Computed values

According to r²SCAN+rVV10, CaSO4·2H2O (space group C2/c) has a CB effective mass mn* within the layers of 0.55 m0, an n-type DOS effective mass of 0.54 m0, a Nc at 300 K of 1e+19 cm⁻³, an energy separation to the next conduction band of 1.46 eV, a hole effective mass of 14 m0 and an in-plane hole effective mass m*h,∥ of 11 m0. At the r²SCAN+rVV10 level, BiSe₂ (space group P1) shows a CB effective mass mn* within the layers of 0.24 m0, an n-type DOS effective mass of 0.58 m0, a Nc at 300 K of 1.1e+19 cm⁻³, an energy separation to the next conduction band of 0.76 eV, a hole effective mass of 0.78 m0 and an in-plane hole effective mass m*h,∥ of 0.66 m0. At the r²SCAN+rVV10 level, UHg₃Se₂F₆ (space group C2/m) shows a CB effective mass mn* within the layers of 2.4 m0, an n-type DOS effective mass of 5.3 m0, a Nc at 300 K of 3e+20 cm⁻³, an energy of the next same-spin conduction band above the lowest conduction band of 0.04 eV, a hole effective mass of 2.6 m0 and an in-plane hole effective mass m*h,∥ of 2.2 m0. According to r²SCAN+rVV10, CdGeI₄ (space group C2/m) has a CB effective mass mn* within the layers of 0.46 m0, an n-type DOS effective mass of 0.87 m0, a Nc at 300 K of 2e+19 cm⁻³, an energy separation to the next conduction band of 0.81 eV, a hole effective mass of 1.0 m0 and an in-plane hole effective mass m*h,∥ of 0.85 m0.